First-principles data

Cu3AsS4 (Pmn21) by DFT (r2SCAN) -> density 4.52 g/cm3, energy above the convex hull of competing phases 24 meV/atom, energy of cohesion 3.57 eV/atom [measured: density 4.4 g/cm³ (enargite, X-ray cell)]